First-principles data

r2SCAN gives VNiAl2 (P4/mmm) an unscreened free-carrier plasma energy ħω_p of 3.22 eV, a lowest-energy plasmon of 17.90 eV, an opaque-surface solar absorptance α_sol of 43 %, a daylight transmittance of a 10 nm film of 17 %, a hyperbolic bandwidth of 0.00 eV and a mean imaginary part of the interband dielectric function from 800 to 2500 nm of 28. r2SCAN gives GeS3Se3Y8 (R-3m, no. 166) an unscreened free-carrier plasma energy ħω_p of 2.47 eV, a lowest of the three principal unscreened plasma energies of 2.02 eV, a lowest-energy plasmon of 16.64 eV, a quasi-static Q_LSPR (−ε1/ε2) at 633 nm of 0.25, an opaque-surface solar absorptance α_sol of 50 % and a daylight transmittance of a 10 nm film of 56 %. r2SCAN predicts that CaInSn4 (Cmmm, no. 65) has an unscreened free-carrier plasma energy ħω_p of 6.49 eV, a lowest of the three principal unscreened plasma energies of 4.58 eV, a lowest-energy plasmon of 12.55 eV, a quasi-static Q_LSPR (−ε1/ε2) at 633 nm of 0.96, an opaque-surface solar absorptance α_sol of 21 % and a daylight transmittance of a 10 nm film of 14 %. r2SCAN predicts that NiCuBi2 (P-3m1) has an unscreened free-carrier plasma energy ħω_p of 6.16 eV, a lowest of the three principal unscreened plasma energies of 4.92 eV, a lowest-energy plasmon of 14.73 eV, a quasi-static Q_LSPR (−ε1/ε2) at 633 nm of 0.69, an opaque-surface solar absorptance α_sol of 29 % and a daylight transmittance of a 10 nm film of 21 %. r2SCAN predicts that PuGa6 (P4/nbm) has an unscreened free-carrier plasma energy ħω_p of 3.00 eV, a lowest of the three principal unscreened plasma energies of 2.05 eV, a lowest-energy plasmon of 13.87 eV, an opaque-surface solar absorptance α_sol of 38 %, a daylight transmittance of a 10 nm film of 14 % and a hyperbolic bandwidth of 0.00 eV. r2SCAN predicts that Ba3Ag2Zn2 (Immm) has an unscreened free-carrier plasma energy ħω_p of 3.34 eV, a lowest of the three principal unscreened plasma energies of 2.86 eV, a lowest-energy plasmon of 7.39 eV, a quasi-static Q_LSPR (−ε1/ε2) at 633 nm of 0.96, an opaque-surface solar absorptance α_sol of 35 % and a daylight transmittance of a 10 nm film of 44 %. r2SCAN gives NY3Zn (Pm-3m, no. 221) an unscreened free-carrier plasma energy ħω_p of 1.72 eV, a lowest-energy plasmon of 8.55 eV, an opaque-surface solar absorptance α_sol of 55 %, a daylight transmittance of a 10 nm film of 21 % and a mean imaginary part of the interband dielectric function from 800 to 2500 nm of 16. r²SCAN+rVV10 gives Ir2Sb3Sr3 (Cmcm, no. 63) an unscreened free-carrier plasma energy ħω_p of 2.98 eV, a lowest of the three principal unscreened plasma energies of 1.85 eV, a lowest-energy plasmon of 13.44 eV, an opaque-surface solar absorptance α_sol of 54 %, a daylight transmittance of a 10 nm film of 42 % and a hyperbolic bandwidth of 0.00 eV. r2SCAN predicts that AuCTaTi (R3m, no. 160) has an unscreened free-carrier plasma energy ħω_p of 2.41 eV, a lowest of the three principal unscreened plasma energies of 1.65 eV, a lowest-energy plasmon of 14.04 eV, a quasi-static Q_LSPR (−ε1/ε2) at 633 nm of 0.11, an opaque-surface solar absorptance α_sol of 41 % and a daylight transmittance of a 10 nm film of 29 %. r²SCAN+rVV10 predicts that InPtTe4 (C2/m, no. 12) has an unscreened free-carrier plasma energy ħω_p of 3.57 eV, a lowest of the three principal unscreened plasma energies of 3.29 eV, a lowest-energy plasmon of 17.16 eV, a quasi-static Q_LSPR (−ε1/ε2) at 633 nm of 0.06, an opaque-surface solar absorptance α_sol of 42 % and a daylight transmittance of a 10 nm film of 20 %. r2SCAN gives Al3Au4GaY2 (P-4m2, no. 115) an unscreened free-carrier plasma energy ħω_p of 5.49 eV, a lowest of the three principal unscreened plasma energies of 4.38 eV, a lowest-energy plasmon of 12.03 eV, a quasi-static Q_LSPR (−ε1/ε2) at 633 nm of 0.32, an opaque-surface solar absorptance α_sol of 37 % and a daylight transmittance of a 10 nm film of 35 %. r2SCAN predicts that BiCu2Pd9 (P4/mmm, no. 123) has an unscreened free-carrier plasma energy ħω_p of 3.21 eV, a lowest of the three principal unscreened plasma energies of 2.97 eV, a quasi-static Q_LSPR (−ε1/ε2) at 633 nm of 0.53, an opaque-surface solar absorptance α_sol of 31 %, a daylight transmittance of a 10 nm film of 22 % and a hyperbolic bandwidth of 0.00 eV.